Simulation summary

formula, space group, case, theory, thermopower at 600 K for a doping level of 1e+18 cm⁻³ [μV/K], thermopower at 600 K for a doping level of 1e+19 cm⁻³ [μV/K], thermopower at 600 K for a doping level of 1e+20 cm⁻³ [μV/K], thermopower at 600 K for a doping level of 1e+21 cm⁻³ [μV/K]
ScBiS3, P2_1/m, conduction-band electrons, HSE06 with spin–orbit coupling, -601, -403, -210, -38